DFT results

compound	symmetry	case	functional	remark	result
tetragonal AgMnF4	I4_1md, tetragonal	-	r2SCAN + SOC	-	orbital moments (spins along c, Ag) 0.007 μB; orbital moments (spins along a, Ag) 0.008 μB
B-Ta2O5	C2/c	La on Ta's site	DFT-HSE06	further charges may be stable	transition level above valence band (+4/+2) 0.73 eV; transition level below conduction band (+4/+2) 3.98 eV; transition level above valence band (+2/0) 1.23 eV; transition level below conduction band (+2/0) 3.47 eV; transition level above valence band (0/-2) 1.68 eV; transition level below conduction band (0/-2) 3.02 eV
triclinic C32H26N2O2S4	P-1, triclinic	-	r2SCAN+rVV10	-	nearest neighbours (C–H) 1.08 Å; nearest neighbours (C–O) 1.22 Å; nearest neighbours (C–C) 1.36 Å; nearest neighbours (C–N) 1.37 Å; nearest neighbours (C–S) 1.64 Å
cubic Tl2Ta2O7	Fd-3m, cubic	-	DFT-r2SCAN	-	field gradient Vzz (Tl) -34.9 ×10²¹ V/m²; field gradient's asymmetry (Tl) 0.00; field gradient Vzz (Ta) -5.21 ×10²¹ V/m²; field gradient's asymmetry (Ta) 0.00; quadrupole coupling size (Ta) 399 MHz; highest NQR line (Ta) 85.6 MHz
hexagonal HfMoP	P-62m, hexagonal	-	DFT-r2SCAN	-	rms displacement along one axis at 0 K (Hf) 0.028 Å; rms displacement along one axis at 0 K (Mo) 0.030 Å; rms displacement along one axis at 0 K (P) 0.042 Å
amorphous Al57Hf43 oxynitride with 50% N	-	-	r2SCAN+rVV10	a learned potential made the glass	density 6.62 g/cm³
tetragonal BaLaFeTaO6	I-4, tetragonal	uniaxial strain ∥ [100]: -1.6%	DFT-PBEsol	-	net magnetic moment 0.40 μB/atom
BaInAl	C2/m	-	DFT-r2SCAN	-	elastic constant (C11) 85.2 GPa; elastic constant (C12) 20.6 GPa; elastic constant (C13) 13.0 GPa; elastic constant (C22) 72.6 GPa; elastic constant (C23) 17.0 GPa; elastic constant (C33) 75.2 GPa
hexagonal ordered W0.75Mo0.25S2	P-6m2, hexagonal	electrons	HSE06 + SOC	-	Seebeck coefficient at 900 K (doping 1e+18 per cm³) -664 μV/K; Seebeck coefficient at 900 K (doping 1e+19 per cm³) -468 μV/K; Seebeck coefficient at 900 K (doping 1e+20 per cm³) -281 μV/K; Seebeck coefficient at 900 K (doping 1e+21 per cm³) -136 μV/K
orthorhombic AgPdSbO4	Imma, orthorhombic	-	DFT-r2SCAN	-	mean electron effective mass 0.39 m_e
Tl2BaSn2Te4	C2/m	-	MS1	-	formation energy -0.58 eV/atom
monoclinic Mn3As2	C2/m, monoclinic	-	r2SCAN+rVV10	-	density 6.35 g/cm³; cohesive energy 3.71 eV/atom; states at Fermi level 0.327 per eV per atom